DFT results

We ran PET-OMAD-S+D3(BJ) (machine-learned potential) on wurtzite MgTe (P63mc, #186) (under biaxial strain of -1.5% in the (0001) plane) and found that its lowest q = 0 optical phonon frequency ν_opt (minus sign if imaginary) is 27.15 cm⁻¹, its direction-averaged lattice contribution to the thermal conductivity at room temperature is 5.551 W/(m·K), its κL (⊥ c, 300 K) is 5.140 W/(m·K), its lattice thermal conductivity in the c direction at room temperature is 6.373 W/(m·K) and its κl,avg (300 K, no isotope scattering) is 5.720 W/(m·K).
When Zr2ZnAl (P4/mmm) is calculated with PBEsol, the lowest q = 0 optical phonon frequency ν_opt (minus sign if imaginary) is 125.2 cm⁻¹, the ρph(300 K) in the ab plane is 26.42 μΩ·cm, the phonon-limited resistivity along the c axis at room temperature is 71.65 μΩ·cm, the electron-phonon coupling strength λ is 0.596 and the electronic mean free path at room temperature is 4.008 nm.
We ran PBEsol on Nb4N5 (I4/m) (+0.8% biaxial strain in the (001) plane) and found that its lowest q = 0 optical phonon frequency ν_opt (minus sign if imaginary) is 125.9 cm⁻¹.
We ran r2SCAN on AgEuTeF (P4/nmm, #129) (in the unit cell of EuAgSeF) and found that its lowest q = 0 optical phonon frequency ν_opt (minus sign if imaginary) is 64.15 cm⁻¹.
When CuAu2 (P4/nmm, #129) is calculated with PBEsol, the lowest q = 0 optical phonon frequency ν_opt (minus sign if imaginary) is 50.75 cm⁻¹.
When P2Se (P21/m, #11) (under biaxial strain of +0.75% in the (001) plane) is calculated with rVV10, the lowest q = 0 optical phonon frequency ν_opt (minus sign if imaginary) is 59.43 cm⁻¹.
When PtTiSc2N (P4/mmm, #123) is calculated with PBEsol, the lowest q = 0 optical phonon frequency ν_opt (minus sign if imaginary) is 78.24 cm⁻¹.
When Sn2Ir2Zn (P-3m1, #164) is calculated with PBEsol, the lowest q = 0 optical phonon frequency ν_opt (minus sign if imaginary) is 75.75 cm⁻¹.
When AlSc2Y2N5 (R3m, #160) (+2% strain along the [1-100] axis, no transverse cell relaxation) is calculated with PET-OMAD-S+D3(BJ) (machine-learned potential), the lowest q = 0 optical phonon frequency ν_opt (minus sign if imaginary) is 104.0 cm⁻¹.
We ran PBEsol on Ga2AlPSb2 (Imm2) and found that its lowest q = 0 optical phonon frequency ν_opt (minus sign if imaginary) is 50.90 cm⁻¹, its direction-averaged lattice contribution to the thermal conductivity at room temperature is 16.39 W/(m·K) and its κl,avg (300 K, no isotope scattering) is 16.67 W/(m·K).
We ran MACE-MPA-0 (machine-learned potential) on TlBaO6I (P312, #149) and found that its lowest q = 0 optical phonon frequency ν_opt (minus sign if imaginary) is 56.65 cm⁻¹.
We ran HSE06 on Pd2PtSc (P4/mmm, #123) and found that its lowest q = 0 optical phonon frequency ν_opt (minus sign if imaginary) is 123.3 cm⁻¹.
When CaSrSb (I4/mmm, #139) (under 8 GPa pressure) is calculated with r2SCAN, the lowest q = 0 optical phonon frequency ν_opt (minus sign if imaginary) is 70.58 cm⁻¹.
We ran HSE06 on B4N2PAs (P3m1, #156) (under 12 GPa pressure) and found that its lowest q = 0 optical phonon frequency ν_opt (minus sign if imaginary) is 135.8 cm⁻¹.
When Ru4ZrMg (F-43m, #216) (under biaxial strain of +3% in the (001) plane) is calculated with HSE06, the lowest q = 0 optical phonon frequency ν_opt (minus sign if imaginary) is -58.12 cm⁻¹.
We ran r2SCAN on HfCo3Al2 (P4/mmm) and found that its lowest q = 0 optical phonon frequency ν_opt (minus sign if imaginary) is 107.6 cm⁻¹.
In the lab, SnRb2Cl6 (Fm-3m) shows a refractive index of 1.658 (at 589 nm). When vacancy-ordered double perovskite SnRb2Cl6 is calculated with PBEsol, the lowest q = 0 optical phonon frequency ν_opt (minus sign if imaginary) is 18.77 cm⁻¹, the average high-frequency dielectric constant is 2.964, the directionally averaged long-wavelength refractive index is 1.722 and the ne − no is 0.000.
We ran PBEsol on Cd2ZnSeTe2 (I-4m2) (+3.6% shear strain between [001] and [100]) and found that its lowest q = 0 optical phonon frequency ν_opt (minus sign if imaginary) is 37.36 cm⁻¹.
When ordered In1.5Al0.5S3 (Cm, #8) (+2.4% [100]/[010] shear strain) is calculated with CHGNet 0.3.0+D3(BJ) (machine-learned potential) (remark: doubtful: the cells may differ in a second way, such as a distortion that only some of them made, so their differences needn't come from the stated change), the lowest q = 0 optical phonon frequency ν_opt (minus sign if imaginary) is 18.09 cm⁻¹.
We ran PBEsol on HgCd2Zn3Te6 (P3m1, #156) and found that its lowest q = 0 optical phonon frequency ν_opt (minus sign if imaginary) is 17.76 cm⁻¹.
We ran r2SCAN on ordered Sc0.5In0.25Al0.25N (R-3m, #166) (under biaxial strain of +1.5% in the (0001) plane) and found that its lowest q = 0 optical phonon frequency ν_opt (minus sign if imaginary) is 117.7 cm⁻¹, its direction-averaged lattice contribution to the thermal conductivity at room temperature is 6.276 W/(m·K), its κL (⊥ c, 300 K) is 6.982 W/(m·K), its lattice thermal conductivity in the c direction at room temperature is 4.865 W/(m·K) and its κl,avg (300 K, no isotope scattering) is 6.279 W/(m·K).
When epsilon-FeSi-type NiSi ([111] axis strained uniaxially by +2.4%) is calculated with PET-OMat-S (machine-learned potential), the lowest q = 0 optical phonon frequency ν_opt (minus sign if imaginary) is 111.7 cm⁻¹.
We ran r2SCAN on Al2In2N2PAs (Pmm2) (+1% biaxial strain in the (100) plane) and found that its lowest q = 0 optical phonon frequency ν_opt (minus sign if imaginary) is 86.10 cm⁻¹.
When TiNbCN (P4/mmm) (on the lattice of ZrNbCN) is calculated with LDA, the lowest q = 0 optical phonon frequency ν_opt (minus sign if imaginary) is 192.8 cm⁻¹.